Computed values

Pb3Cd2Se5 (space group R-3m) was studied in HSE06, where its unit-cell volume (hexagonal axes) equals 799.4 Å³ and its number of formula units Z equals 3.

Within r²SCAN, FeRhAl2 (space group P4/nmm) is found to have a unit-cell volume of 105.8 Å³ and a number of formula units Z of 2.

In5AsSb4 (space group Imm2) was studied in PBEsol, where its unit-cell volume equals 665.1 Å³ and its number of formula units Z equals 2.

Within PBE, Zn6S4SeTe (space group P3m1) is found to have a unit-cell volume (12 atoms) of 264.6 Å³.

RbSeO2F (space group Pc) was studied in r²SCAN, where its unit-cell volume (Z = 2) equals 184.1 Å³.

CsGeI3 (space group P4/mbm) was studied in PBE, where its unit-cell volume (Z = 2) equals 432.5 Å³.

Within MACE-MPA-0 (machine-learned potential), BaIrRhO6 (space group P-31m) is found to have a unit-cell volume of 283.4 Å³ and a number of formula units Z of 2.

KSr2NSe (space group P4/mmm) was studied in vdW-DF3-opt1, where its unit-cell volume equals 130.4 Å³ and its number of atoms in the cell equals 5.

CaSc2 (space group P4/nmm) was studied in r²SCAN, where its unit-cell volume (Z = 2) equals 182.7 Å³.

Ta3Cr4 (space group I4/mmm) was studied in r²SCAN, where its unit-cell volume (14 atoms) equals 198.5 Å³ and its volume per atom equals 14.18 Å³.

Within r²SCAN, RaCuP2O7 (space group P-1) is found to have a unit-cell volume (22 atoms) of 298.1 Å³.

CuSnNbS5 (space group P2_1/m) was studied in r²SCAN+rVV10, where its unit-cell volume equals 333.0 Å³, its number of formula units Z equals 2 and its volume per atom equals 20.81 Å³.

Cu2GaAlO4 (space group C2/m) was studied in PBEsol, where its unit-cell volume (16 atoms) equals 166.6 Å³.

Within r²SCAN, GeNbO (space group Amm2) is found to have a unit-cell volume of 2375 Å³ and a number of atoms in the cell of 144.

Within r²SCAN+rVV10, Zr7Ni8Sn4Sb4 (space group I-4m2) is found to have a unit-cell volume (Z = 2) of 890.6 Å³.

Within PET-OMAD-S (machine-learned potential), cubic CaTiO3 (space group Pm-3m) is found to have a unit-cell volume (5 atoms) of 56.61 Å³ and a volume per atom of 11.32 Å³.

Within r²SCAN, hulsite (Fe3O2(BO3)) is found to have a unit-cell volume (Z = 2) of 176.9 Å³ and a volume per atom of 9.830 Å³.

Within r²SCAN, Cs2ZrGe2O7 (space group C2/c) is found to have a unit-cell volume (Z = 4) of 789.6 Å³ and a volume per atom of 16.45 Å³.

Zr2Rh3Pt3 (space group Pmmm) was studied in r²SCAN, where its unit-cell volume equals 125.2 Å³ and its number of formula units Z equals 1.

Within r²SCAN, CaCd4Se4Te (space group Cm) is found to have a unit-cell volume of 495.4 Å³ and a number of atoms in the cell of 20.

Within r²SCANh, Ca7Ga16TeSe16S16 (space group P2) is found to have a unit-cell volume of 1352 Å³, a number of formula units Z of 1 and a volume per atom of 24.15 Å³.

K4Zn4BiP3 (space group Cm) was studied in r²SCAN+rVV10, where its unit-cell volume (24 atoms) equals 626.9 Å³ and its volume per atom equals 26.12 Å³.

Within PBEsol, NaO (space group P6_3/mmc) is found to have a unit-cell volume of 99.18 Å³, a number of atoms in the cell of 8 and a volume per atom of 12.40 Å³.

CsSbO2 (space group Pma2) was studied in r²SCAN+rVV10, where its unit-cell volume equals 192.4 Å³, its number of formula units Z equals 2 and its volume per atom equals 24.05 Å³.

Mo3N2 (space group R-3m) was studied in r²SCAN, where its unit-cell volume (hexagonal axes, 15 atoms) equals 168.0 Å³ and its volume per atom equals 11.20 Å³.

ordered CdS0.75Te0.25 (space group P-4m2) was studied in PBEsol, where its unit-cell volume equals 214.7 Å³ and its number of atoms in the cell equals 8.

CsVCl3 (space group Pm-3m) was studied in r²SCAN+rVV10, where its unit-cell volume equals 126.8 Å³ and its number of formula units Z equals 1.

Within r²SCAN, NbRu2 (space group P6_3/mmc) is found to have a unit-cell volume (6 atoms) of 89.76 Å³.

Ti2CoAl3 (space group P6_3/mmc) was studied in EAM (force field) (remark: doubtful: it relaxed to a cell whose proportions differ from the given one's by over 8%), where its unit-cell volume (12 atoms) equals 191.5 Å³.

CsPuF5 (space group C2/c) was studied in r²SCAN+U, where its unit-cell volume equals 745.4 Å³ and its number of formula units Z equals 4.

HfTiSi (space group F-43m) was studied in PBEsol, where its unit-cell volume equals 240.7 Å³, its number of formula units Z equals 4 and its volume per atom equals 20.06 Å³.

Mg2Sn2Se3Te (space group Cm) was studied in HSE06, where its unit-cell volume equals 411.0 Å³ and its number of formula units Z equals 2.